Computed values

Cs3KAu2Bi2 [No. 6] | AM05 | unit cell volume 337.9 Å³ | number of formula units Z 1
Sr2HfSe4 [No. 11] | r²SCAN | unit-cell volume (Z = 2) 433.0 Å³
Mg3ZnSeTe3 [No. 8] | r²SCAN | volume of the unit cell 489.0 Å³ | number of formula units Z 2
Re2O4Cl5 [No. 1] | rev-vdW-DF2 | cell volume V (11 atoms) 240.1 Å³ | volume per atom 21.83 Å³
AlSb [P42/mnm] | r²SCAN | unit cell volume (8 atoms) 248.6 Å³
Cd2Hg4Se5S [No. 8] | r²SCAN+D4 | cell volume V 681.1 Å³ | number of formula units Z 2
Cu3AuP4N8 [P-4] | r²SCAN | unit-cell volume 160.5 Å³ | number of formula units Z 1
Fe3PtNi2 [Pmma] | SevenNet-0 (machine-learned potential) | unit cell volume (Z = 2) 144.9 Å³
V6PtMg [No. 200] | PBEsol | cell volume 109.8 Å³ | number of atoms in the cell 8 | volume per atom 13.73 Å³
SrPbCr2O8 [No. 119] | r²SCAN | unit-cell volume (Z = 2) 372.8 Å³ | volume per atom 15.53 Å³
Mg3HgTeSe3 [No. 46] | mBEEF | unit cell volume (32 atoms) 916.2 Å³
PbCd4Te5 [No. 12] | SevenNet-l3i5 (machine-learned potential) | volume of the unit cell (Z = 2) 600.1 Å³
AgCoF5 [No. 15] | r²SCAN+U | cell volume 383.0 Å³ | number of formula units Z 4
ErMoN2 [R-3m] | MACE-MPA-0 (machine-learned potential) (remark: not the ground state) | unit cell volume (hexagonal axes, 12 atoms) 141.8 Å³
GeSb2Se2Te2 [No. 119] | r²SCAN | volume of the conventional unit cell 398.3 Å³ | number of atoms in the cell 14
YHf2B6 [P6/mmm] | WC | unit-cell volume 93.66 Å³ | number of formula units Z 1